DFT results

Calculations on Zn3Cd [#139] with r2SCAN meta-GGA yield a volume of the unit cell of 130.7 Å³ and a number of formula units Z of 2. With DFT (PBEsol), we obtain for Ti2TaAlIr4Ru8 [#42] a volume of the unit cell (Z = 4) of 895.3 Å³ and a volume per atom of 13.99 Å³. Calculations on K2NaInF6 [#225] with DFT (PBEsol) yield a volume of the unit cell of 631.3 Å³ and a number of atoms in the cell of 40. Calculations on ErYO2(SeO4) [#2] with r²SCAN+rVV10 yield a volume of the unit cell of 228.1 Å³ and a number of atoms in the cell of 18. Calculations on Lu2CuAu [#225] with PET-OMat-S (machine-learned potential) yield a volume of the unit cell of 330.7 Å³ and a number of formula units Z of 4. With r2SCAN meta-GGA, we obtain for Hf3Zr3C2N2 [Pm] a volume of the unit cell of 147.2 Å³, a number of atoms in the cell of 10 and a volume per atom of 14.72 Å³. Calculations on Ag3Cu2 [#123] with PET-OMat-S (machine-learned potential) yield a volume of the unit cell of 154.1 Å³ and a number of atoms in the cell of 10. With r2SCAN meta-GGA, we obtain for Cu2B2TeS3 [#5] a volume of the unit cell (16 atoms) of 252.3 Å³ and a volume per atom of 15.77 Å³. With rev-vdW-DF2, we obtain for 4H-SnS2 [P63mc] a volume of the unit cell (Z = 2) of 138.5 Å³. With r2SCAN meta-GGA, we obtain for Hf3ScAg4 [#107] a volume of the unit cell of 310.9 Å³, a number of formula units Z of 2 and a volume per atom of 19.43 Å³. Calculations on Cd3Be3SSe5 [#156] with MACE-MPA-0+D3(BJ) (machine-learned potential) yield a volume of the unit cell (12 atoms) of 262.1 Å³ and a volume per atom of 21.84 Å³. Calculations on Pb2CuTlO5 [#123] with MACE-MPA-0 (machine-learned potential) yield a volume of the unit cell of 130.5 Å³ and a number of atoms in the cell of 9. Calculations on Nb3RuCN2 [#44] with PET-MAD-S 1.6 (machine-learned potential) yield a volume of the unit cell (Z = 2) of 165.1 Å³. With PET-MAD-S 1.6 (machine-learned potential), we obtain for Cs4RbCuSb2 [#166] a volume of the unit cell (hexagonal axes, 24 atoms) of 1043 Å³. Calculations on Ta2Se4S [#8] with vdW-DF-cx yield a volume of the unit cell (Z = 2) of 311.7 Å³. With r2SCAN meta-GGA, we obtain for Ag2Zn3 [#71] a volume of the unit cell (Z = 2) of 154.3 Å³ and a volume per atom of 15.43 Å³. With PET-OMat-S (machine-learned potential), we obtain for LaNiSi [#109] a volume of the unit cell of 244.5 Å³ and a number of formula units Z of 4. Calculations on CuIn3P2Se2 [P-4m2] with r2SCAN meta-GGA yield a volume of the unit cell (Z = 1) of 201.1 Å³. With r2SCAN meta-GGA, we obtain for Na2CaHfTe4 [P2/m] a volume of the unit cell (Z = 1) of 244.7 Å³ and a volume per atom of 30.59 Å³. Calculations on Ta2ZrMoP4 [#25] with MACE-MPA-0 (machine-learned potential) yield a volume of the unit cell of 124.6 Å³, a number of atoms in the cell of 8 and a volume per atom of 15.58 Å³. With r2SCAN meta-GGA, we obtain for Ti2NiPt [#225] a volume of the unit cell of 234.2 Å³, a number of formula units Z of 4 and a volume per atom of 14.64 Å³. Calculations on TiRuIr6 [Fm-3m] with r2SCAN meta-GGA yield a volume of the unit cell of 452.5 Å³ and a number of formula units Z of 4. With r2SCAN meta-GGA, we obtain for Sc3V13C14 [#155] a volume of the unit cell (hexagonal axes, 180 atoms) of 1818 Å³. Calculations on CaZnSe2 [Cmmm] with HSE06 hybrid DFT yield a volume of the unit cell (Z = 4) of 488.0 Å³ and a volume per atom of 30.50 Å³.